Computed values

| compound | space group | theory | remark | result |
|---|---|---|---|---|
| AlBiSe₂ | C2/c, No. 15 | DFT-HSE06 | - | cell volume V 399.5 Å³; number of formula units Z 4; volume per atom 24.97 Å³ |
| Ir₇Ga₃ | C2/m, No. 12 | DFT-PBEsol | - | cell volume (20 atoms) 283.9 Å³ |
| AgAlTeS | Cc, No. 9 | r2SCAN+rVV10 | - | unit cell volume 403.5 Å³; number of formula units Z 4 |
| hcp aluminum | - | DFT-PBEsol | - | unit-cell volume 32.64 Å³; number of atoms in the cell 2 |
| tetragonal bismuthyl chloride | - | HSE06+D3 | - | volume of the unit cell (6 atoms) 107.8 Å³ |
| TaVSe5 | I4mm | DFT-PBEsol | - | unit-cell volume 506.7 Å³; number of atoms in the cell 14 |
| Sr2CaInC | P4/mmm | WC | - | cell volume (Z = 1) 146.3 Å³ |
| Li₄WO₅ | I4, No. 79 | DFT-r2SCAN | - | conventional cell volume 176.6 Å³; number of atoms in the cell 20; volume per atom 8.830 Å³ |
| bismuthinite (bismuth trisulfide) | - | DFT-PBEsol | - | volume of the conventional unit cell 485.2 Å³; number of formula units Z 4; volume per atom 24.26 Å³ |
| TiTe₂ (titanium ditelluride) | Pbcn, No. 60 | HSE12+SOC | - | volume of the unit cell 324.7 Å³; number of formula units Z 4 |
| Ba₂CuNiGe₆ | Amm2, No. 38 | SG4 | - | unit-cell volume (Z = 2) 399.1 Å³; volume per atom 19.95 Å³ |
| MnGaAl₂ | I4/mmm, No. 139 | DFT-PBEsol | - | volume of the unit cell 110.0 Å³; number of atoms in the cell 8 |
| CaPtLi2 | P4/mmm | r2SCAN+SOC | - | unit cell volume (4 atoms) 77.41 Å³ |
| Co₂V₃O₁₀ | C2/m, No. 12 | DFT-r2SCAN | - | volume of the unit cell (30 atoms) 271.5 Å³; volume per atom 9.050 Å³ |
| ordered In₀.₂₅Ga₀.₇₅N | Pm, No. 6 | DFT-PBE | - | unit cell volume (8 atoms) 102.3 Å³ |
| ErOs₂ | P6₃/mmc, No. 194 | DFT-r2SCAN | - | cell volume V 210.5 Å³; number of formula units Z 4 |
| NbTe₄ (niobium tetratelluride) | P4/mcc, No. 124 | AM05 | - | volume of the unit cell (Z = 2) 296.5 Å³ |
| LaZr₂Pt | P4₂/nbc, No. 133 | DFT-r2SCAN | - | volume of the unit cell (Z = 8) 770.2 Å³ |
| Al₄SiGe₃P₄ | Cm, No. 8 | DFT-HSE06 | - | unit cell volume 508.7 Å³; number of formula units Z 2 |
| K₂SrThTe₄ | P2/m, No. 10 | r2SCAN+rVV10 | - | unit-cell volume 306.0 Å³; number of atoms in the cell 8; volume per atom 38.25 Å³ |
| kesterite-type CZGS | - | rVV10 | - | conventional cell volume 310.6 Å³; number of atoms in the cell 16 |
| AgBS₂ | C2/c, No. 15 | DFT (LDA) | - | cell volume 285.9 Å³; number of atoms in the cell 16 |
| HfSH₂ | R3m, No. 160 | DFT (LDA) | - | volume of the conventional unit cell (hexagonal axes, Z = 3) 124.8 Å³; volume per atom 10.40 Å³ |
| WCo₅ | P6̄2m, No. 189 | DFT-r2SCAN | doubtful | unit cell volume 67.92 Å³; number of atoms in the cell 6; volume per atom 11.32 Å³ |